Simulation summary

Q: What does r²SCAN+D3(BJ)-ATM give for ZnAlPS (R3m)?
A: The unit cell volume (hexagonal axes, Z = 3) is 237.9 Å³ and the volume per atom is 19.83 Å³.

Q: What does r²SCAN give for Cs2U2O7 (C2/m)?
A: The unit cell volume (22 atoms) is 437.6 Å³ and the volume per atom is 19.89 Å³.

Q: What does r²SCAN+rVV10 give for RaB6 (Pm-3m)?
A: The unit cell volume is 80.22 Å³, the number of atoms in the cell is 7 and the volume per atom is 11.46 Å³.

Q: What does r²SCAN+rVV10 give for CaMg2Sb2 (P-3m1)?
A: The unit cell volume is 140.7 Å³ and the number of atoms in the cell is 5.

Q: What does r²SCAN give for parascandolaite (KMgF3)?
A: The unit cell volume is 63.16 Å³ and the number of atoms in the cell is 5.

Q: What does r²SCAN give for Y2Cu5Bi (Pmm2)?
A: The unit cell volume (Z = 10) is 1493 Å³.

Task: estimate the r²SCAN+rVV10 result for Pd6Ge2As (P-62m).
Answer: unit cell volume (9 atoms) 134.8 Å³ and volume per atom 14.97 Å³

Task: estimate the rev-vdW-DF2 result for ZnSn3O4 (P4mm).
Answer: unit cell volume (8 atoms) 141.4 Å³ and volume per atom 17.68 Å³

Q: What does PET-OMat-S (machine-learned potential) give for Fe4CoNi2 (Fmm2)?
A: The unit cell volume is 317.4 Å³ and the number of atoms in the cell is 28.

Q: What does LDA give for Zn6S3SeTe2 (P3m1)?
A: The unit cell volume is 263.6 Å³ and the number of formula units Z is 1.

Q: What does SevenNet-0 (machine-learned potential) give for U2Co3Al (P63/mmc)?
A: The unit cell volume is 174.2 Å³ and the number of atoms in the cell is 12.

Q: What does rev-vdW-DF2 give for ScHBrI (P3m1)?
A: The unit cell volume is 341.6 Å³, the number of atoms in the cell is 16 and the volume per atom is 21.35 Å³.

Q: What does r²SCAN give for BaAu5 (P6/mmm)?
A: The unit cell volume is 134.1 Å³, the number of atoms in the cell is 6 and the volume per atom is 22.35 Å³.

Q: What does PET-MAD-S 1.6 (machine-learned potential) give for KClF2 (P63/mmc)?
A: The unit cell volume (8 atoms) is 184.4 Å³.

Q: What does PBEsol give for MgS (P42/mnm)?
A: The unit cell volume is 188.1 Å³, the number of atoms in the cell is 8 and the volume per atom is 23.51 Å³.

Q: What does PET-OMat-S (machine-learned potential) give for Ti2CuAl3 (Cmmm)?
A: The unit cell volume (12 atoms) is 182.7 Å³.

Task: estimate the PBE result for Lu2Cr15Al2 (R-3m).
Answer: unit cell volume (hexagonal axes, 57 atoms) 775.8 Å³

Q: What does rev-vdW-DF2 give for TiPt4S3Se7 (P3m1)?
A: The unit cell volume (Z = 1) is 304.2 Å³.

Q: What does BEEF-vdW give for Rh2InSn (P4/mmm)?
A: The unit cell volume (Z = 1) is 70.00 Å³ and the volume per atom is 17.50 Å³.

Q: What does r²SCAN give for Ta3Ni (P42/n)?
A: The unit cell volume (Z = 8) is 521.9 Å³.

Q: What does r²SCAN give for GaHfN (Cccm)?
A: The unit cell volume (96 atoms) is 1403 Å³.

Q: What does LAK give for Ba16Sr16Mg15SiP32 (Cm)?
A: The unit cell volume (Z = 2) is 4682 Å³.

Task: estimate the r²SCAN result for GaGeAs2 (Cm).
Answer: unit cell volume 409.6 Å³, number of formula units Z 4 and volume per atom 25.60 Å³

Q: What does PET-OMat-S (machine-learned potential) give for CoNi5Al2 (I4/mmm)?
A: The unit cell volume is 180.2 Å³ and the number of atoms in the cell is 16.